Compound  Space group  Functional  Result
orthorhombic BiMoO4  Pnna, No. 52  DFT (r2SCAN)  conventional cell volume 324.7 Å³; number of formula units Z 4
tetragonal TaNb2C3  P4/nmm, No. 129  DFT (r2SCAN)  unit cell volume (12 atoms) 134.5 Å³; volume per atom 11.21 Å³
trigonal Rb2MgFeH6  P-3m1, No. 164  AM05  volume of the conventional unit cell 151.8 Å³; number of formula units Z 1
WTeMo2O12  Imm2  DFT (LDA)  unit cell volume (32 atoms) 430.2 Å³
hexagonal BiTeF  P6_3mc, No. 186  PET-MAD-S 1.6 (machine-learned potential)  unit cell volume 167.9 Å³; number of formula units Z 2; volume per atom 27.99 Å³
B2 MgRh  -  DFT (LDA)  cell volume (Z = 1) 28.47 Å³
Na2CdZnF6  R3  DFT (LDA)  unit cell volume (hexagonal axes) 372.3 Å³; number of atoms in the cell 30
RbAs4O6F  P6/mmm  r²SCAN+rVV10  unit cell volume 209.6 Å³; number of atoms in the cell 12
orthorhombic MgCdZnO3  Imm2, No. 44  PET-MAD-S 1.6 (machine-learned potential)  volume of the unit cell (12 atoms) 157.8 Å³
BaSr3Zn2  P4mm  hybrid DFT (HSE06)  cell volume V 241.7 Å³; number of formula units Z 1; volume per atom 40.29 Å³
hexagonal NdFeNi4  P-6m2, No. 187  SevenNet-l3i5 (machine-learned potential)  unit cell volume 85.97 Å³; number of atoms in the cell 6
rhombohedral Cd2HfTiO6  R3, No. 146  vdW-DF2  volume of the unit cell (hexagonal axes) 390.0 Å³; number of formula units Z 3
cubic Co4N  Pm-3m, No. 221  SCAN  volume of the conventional unit cell (5 atoms) 50.93 Å³
cubic CsO4Cl  F-43m, No. 216  DFT (PBE)  volume of the unit cell 528.2 Å³; number of atoms in the cell 24; volume per atom 22.01 Å³
cubic NaCaAs  F-43m, No. 216  DFT (LDA)  volume of the conventional unit cell (Z = 4) 310.4 Å³
tetragonal LaRh2Si2  I4/mmm, No. 139  DFT (PBEsol)  conventional cell volume (10 atoms) 171.3 Å³